| Compound | Space group | Theory | Result | measured |
|---|---|---|---|---|
| claudetite II (As2O3) | - | DFT-r2SCAN | mass density 4.03 g/cm³; energy relative to competing phases -74 meV atom⁻¹; E_coh per atom 4.12 eV atom⁻¹ | density = 4020 kg/m³ (monoclinic (claudetite II)), cohesive energy = 4.1007 eV per atom (claudetite, 0 K) |
| Na2MnIrO6 | No. 14 | DFT-r2SCAN | mass density 6.35 g/cm³; E_coh per atom 4.41 eV atom⁻¹; N(EF) 0.11 per eV per atom | - |
| Tl2S | R-3m | r2SCAN+rVV10 | mass density 8.15 g/cm³; energy relative to competing phases 12 meV atom⁻¹; E_coh per atom 3.00 eV atom⁻¹; N(EF) 0.04 per eV per atom | Tl2S (R-3): cohesive energy = 2.52 eV per atom (heats of formation); Tl2S (carlinite, R-3): density = 8.39 g/cm³ (single crystal) |
| KCr2F6 | No. 19 | r2SCAN+U | mass density 2.90 g/cm³; energy relative to competing phases 56 meV atom⁻¹ | - |
| MoP2O7 | C2 | r2SCAN+U | mass density 3.71 g/cm³; energy relative to competing phases 20 meV atom⁻¹ | - |
| Rb2Pb2S3 | No. 199 | r2SCAN+rVV10 | mass density 4.58 g/cm³; energy relative to competing phases 40 meV atom⁻¹; E_coh per atom 3.36 eV atom⁻¹ | - |
| Mn2CrHf2N5 | No. 160 | r2SCAN+rVV10 | mass density 8.53 g/cm³; energy relative to competing phases 41 meV atom⁻¹; E_coh per atom 6.07 eV atom⁻¹ | - |
| CsMgBi | No. 194 | r2SCAN+rVV10 | mass density 4.78 g/cm³; E_coh per atom 2.22 eV atom⁻¹ | - |
| Ar2Hg | No. 164 | r2SCAN+D4 | mass density 4.40 g/cm³; energy relative to competing phases 83 meV atom⁻¹ | - |
| K2MoO4 | No. 12 | DFT-r2SCAN | mass density 3.12 g/cm³; energy relative to competing phases -135 meV atom⁻¹; E_coh per atom 4.95 eV atom⁻¹ | density = 3.105 g/cm³ (monoclinic, X-ray powder diffraction) |
| Ta4MnB5 | Cmcm | DFT-r2SCAN | mass density 12.87 g/cm³; energy relative to competing phases 30 meV atom⁻¹; E_coh per atom 7.37 eV atom⁻¹; N(EF) 0.21 per eV per atom | - |
| KBaSb | P63/mmc | optB86b-vdW | mass density 4.37 g/cm³; energy relative to competing phases -73 meV atom⁻¹ | - |
| ScRh5P | P4/mmm | DFT-r2SCAN | mass density 9.66 g/cm³; energy relative to competing phases 66 meV atom⁻¹; E_coh per atom 5.62 eV atom⁻¹; N(EF) 0.70 per eV per atom | - |
| ThRhAs | No. 194 | DFT-r2SCAN | mass density 10.87 g/cm³; energy relative to competing phases -58 meV atom⁻¹; E_coh per atom 6.05 eV atom⁻¹; N(EF) 0.18 per eV per atom | - |
| CaPt4As2 | No. 136 | DFT-r2SCAN | mass density 13.16 g/cm³; E_coh per atom 4.97 eV atom⁻¹; N(EF) 0.38 per eV per atom | - |
| K2OsO2Cl4 | No. 139 | rev-vdW-DF2 | mass density 3.56 g/cm³; energy relative to competing phases 1 meV atom⁻¹ | density = 3.4 g/cm³ (tetragonal, single crystal) |